Formula, Symmetry, Method, Result
Na2WF6, "P42/mnm, tetragonal", r2SCAN+U, me* (DOS) 15 m₀; conduction-band effective DOS at 300 K 1.5e+21 per cm³; energy distance to the next-lowest conduction band with the same spin orientation 0.00 eV; energy offset to the CBM of the other spin channel 0.97 eV; effective hole mass 17 m₀; hole density-of-states effective mass 6.9 m₀
Na3Bi2ScTe6, "C2/m, monoclinic", r2SCAN+rVV10, me* (DOS) 3.1 m₀; conduction-band effective DOS at 300 K 1.3e+20 per cm³; energy separation between the two lowest conduction bands 0.07 eV; effective hole mass 0.43 m₀; hole density-of-states effective mass 0.81 m₀; effective density of states for holes at T = 300 K 1.8e+19 per cm³
Ag4SeS, "P4mm, tetragonal", r²SCAN, me* (DOS) 0.28 m₀; conduction-band effective DOS at 300 K 3.7e+18 per cm³; energy separation between the two lowest conduction bands 0.70 eV; effective hole mass 0.50 m₀; hole density-of-states effective mass 0.87 m₀; effective density of states for holes at T = 300 K 2e+19 per cm³
Al2(CN2)3, "R-3c, rhombohedral", r²SCAN, me* (DOS) 1.0 m₀; conduction-band effective DOS at 300 K 2.6e+19 per cm³; energy separation between the two lowest conduction bands 1.14 eV; effective hole mass 2.0 m₀; hole density-of-states effective mass 5.8 m₀; effective density of states for holes at T = 300 K 3.5e+20 per cm³